Computed values

With PET-MAD-S 1.6 (machine-learned potential), we obtain for gamma-Nb4N3 in I4/mmm a cell volume (14 atoms) of 167.4 Å³. With PET-OMAD-S (machine-learned potential), we obtain for In3AlGa2Sb6 in C2 a cell volume (24 atoms) of 758.0 Å³. With r2SCAN+rVV10, we obtain for BaCaZnSn in F-43m a cell volume of 500.7 Å³ and a number of formula units Z of 4. Calculations on orthorhombic Li$_4$Nb$_2$O$_5$ in Pmm2, No. 25 with r²SCAN yield a cell volume of 114.2 Å³ and a number of formula units Z of 1. With r²SCAN, we obtain for In8Sn in I4/mmm a cell volume of 475.2 Å³, a number of formula units Z of 2 and a volume per atom of 26.40 Å³. With DFT-LDA, we obtain for POF in P21 a cell volume of 79.23 Å³, a number of atoms in the cell of 6 and a volume per atom of 13.20 Å³. With GGA-PBE, we obtain for L12 TiCo$_3$ in Pm-3m, No. 221 a cell volume (4 atoms) of 45.87 Å³. With r2SCAN+rVV10, we obtain for Al2GeSe4 in R-3m a cell volume (hexagonal axes, Z = 3) of 517.0 Å³.